Simulation summary

Task: estimate the DFT (PBEsol) result for hexagonal Na2LiSb (P63/mmc, hexagonal).
Answer: cell volume V 203.7 Å³, number of atoms in the cell 8 and volume per atom 25.46 Å³

Q: What does DFT (r2SCAN) give for monoclinic Ba5Pt2Zn5 (C2/m, monoclinic)?
A: The cell volume V (Z = 2) is 749.8 Å³ and the volume per atom is 31.24 Å³.

Task: estimate the DFT (PBEsol) result for tetragonal BaInAlTe4 (P4/nbm, tetragonal).
Answer: cell volume V (14 atoms) 503.9 Å³

Task: estimate the PET-OMat-S (machine-learned potential) result for tetragonal VRe8 (I4/mmm, tetragonal).
Answer: cell volume V (Z = 2) 269.3 Å³

Task: estimate the DFT (r2SCAN) result for orthorhombic MgVO3 (Cmcm, orthorhombic).
Answer: cell volume V (20 atoms) 277.2 Å³

Task: estimate the SevenNet-l3i5 (machine-learned potential) result for orthorhombic Fe3MnB2 (Fmm2, orthorhombic).
Answer: cell volume V (Z = 4) 215.3 Å³

Q: What does DFT (r2SCAN) give for monoclinic Rb4Al2O5 (P21/c, monoclinic)?
A: The cell volume V is 811.8 Å³ and the number of atoms in the cell is 44.

Q: What does DFT (r2SCAN) give for orthorhombic Sr2Pb (Pnma, orthorhombic)?
A: The cell volume V is 949.4 Å³, the number of atoms in the cell is 24 and the volume per atom is 39.56 Å³.

Task: estimate the DFT (r2SCAN) result for cubic ZrAgPdSn (F-43m, cubic).
Answer: cell volume V 298.5 Å³ and number of atoms in the cell 16

Task: estimate the DFT (r2SCAN) result for cubic NaLi2Sb (Fm-3m, cubic).
Answer: cell volume V (Z = 4) 315.7 Å³

Q: What does hybrid DFT (HSE06) give for Fe2SiGe (P4/mmm)?
A: The cell volume V is 42.71 Å³ and the number of atoms in the cell is 4.

Task: estimate the DFT (r2SCAN) result for monoclinic NaAuSO4 (C2/c, monoclinic).
Answer: cell volume V (Z = 4) 406.6 Å³

Q: What does MACE-MPA-0 (machine-learned potential) give for monoclinic Sn3Te2 (P21/m, monoclinic)?
A: The cell volume V (10 atoms) is 334.0 Å³.

Q: What does DFT (PBEsol) give for orthorhombic Cr3B4 (Immm, orthorhombic)?
A: The cell volume V (14 atoms) is 108.9 Å³ and the volume per atom is 7.779 Å³.

Q: What does r2SCANh give for triclinic Sr16Y7Bi8NbO48 (P1, triclinic)?
A: The cell volume V is 1179 Å³ and the number of atoms in the cell is 80.

Q: What does DFT (r2SCAN) give for rhombohedral Y3P2 (R-3m, rhombohedral)?
A: The cell volume V (hexagonal axes) is 395.9 Å³ and the number of formula units Z is 3.

Q: What does r2SCAN+D3 give for rhombohedral cuprous chromite (CuCrO2) (R-3m, rhombohedral)?
A: The cell volume V (hexagonal axes) is 128.4 Å³ and the number of atoms in the cell is 12.

Task: estimate the DFT (PBEsol) result for tetragonal CaPb4Se5 (I4/m, tetragonal).
Answer: cell volume V 558.3 Å³, number of atoms in the cell 20 and volume per atom 27.91 Å³

Q: What does DFT (LDA) give for InAl2Sb3 (I-4m2)?
A: The cell volume V is 360.6 Å³, the number of formula units Z is 2 and the volume per atom is 30.05 Å³.

Q: What does PBE+D3(BJ) give for tetragonal palladium diarsenide (PdAs2) (I4/mmm, tetragonal)?
A: The cell volume V is 102.0 Å³, the number of formula units Z is 2 and the volume per atom is 16.99 Å³.

Task: estimate the hybrid DFT (HSE06) result for rhombohedral Mg17V6O32 (R-3m, rhombohedral).
Answer: cell volume V (hexagonal axes, Z = 3) 1765 Å³

Q: What does r2SCAN+rVV10 give for CsPb2NpCl8 (P-1)?
A: The cell volume V is 385.7 Å³ and the number of formula units Z is 1.

Q: What does HSE06+D3 give for Na4CaBi2 (R-3m)?
A: The cell volume V (hexagonal axes, 21 atoms) is 576.7 Å³.

Task: estimate the DFT (PBE) result for cubic cobalt ditelluride (CoTe2) (Pa-3, cubic).
Answer: cell volume V (Z = 4) 253.4 Å³